{"formula": "HgBe₄Se₂Te₃", "sg": "R3m", "xc": "HISS", "unit cell volume (hexagonal axes, Z = 3) [Å³]": 669.9}
{"formula": "TiV₂Ir₅", "sg": "Pbam", "xc": "r²SCAN", "cell volume V (Z = 2) [Å³]": 226.2}
{"formula": "BaAuP", "sg": "P6₃/mmc", "xc": "HSEsol", "cell volume V [Å³]": 148.7, "number of formula units Z": 2, "volume per atom [Å³]": 24.78}
{"formula": "SrBaSi", "sg": "P42/mmc", "xc": "PET-OMat-S (machine-learned potential)", "volume of the conventional unit cell [Å³]": 240.9, "number of formula units Z": 2}
{"formula": "In5N3P2", "sg": "R3m", "xc": "PBEsol", "cell volume V (hexagonal axes) [Å³]": 571.5, "number of formula units Z": 3}
{"formula": "Pb₂HfNbO₆", "sg": "P4/mmm", "xc": "MACE-MPA-0 (machine-learned potential)", "unit cell volume [Å³]": 141.6, "number of formula units Z": 1}
{"formula": "BiScO3", "sg": "R3c", "xc": "SevenNet-l3i5 (machine-learned potential)", "volume of the conventional unit cell (hexagonal axes, 30 atoms) [Å³]": 420.6}
{"formula": "Rb₃CuHg₂Cl₉", "sg": "C2/m", "xc": "r2SCAN+U+rVV10", "conventional cell volume [Å³]": 807.3, "number of atoms in the cell": 30}
{"formula": "CoIn₂", "sg": "I4/mcm", "xc": "HSE06", "remark": "doubtful", "volume of the conventional unit cell (12 atoms) [Å³]": 228.0}
{"formula": "Nd₂MnO₄", "sg": "I4/mmm", "xc": "PBE", "cell volume V [Å³]": 193.2, "number of atoms in the cell": 14}
{"formula": "InGaY2N4", "sg": "P-42m", "xc": "PBE", "unit cell volume (8 atoms) [Å³]": 128.4}
{"formula": "RbKCd2Cl6", "sg": "Cmcm", "xc": "r2SCAN+rVV10", "cell volume V [Å³]": 1207, "number of formula units Z": 4}
{"formula": "cubic Mg₂Sn", "xc": "r²SCAN", "volume of the unit cell (Z = 4) [Å³]": 308.9}
{"formula": "HgZn2O3", "sg": "Fdd2", "xc": "r²SCAN", "unit cell volume (Z = 16) [Å³]": 1290, "volume per atom [Å³]": 13.43}
{"formula": "RbPtUS₃", "sg": "Cmcm", "xc": "r²SCAN", "unit cell volume [Å³]": 594.5, "number of atoms in the cell": 24}
{"formula": "Ba₂Sr₂ZnCd", "sg": "Amm2", "xc": "PET-MAD-S 1.6 (machine-learned potential)", "conventional cell volume [Å³]": 504.7, "number of formula units Z": 2, "volume per atom [Å³]": 42.06}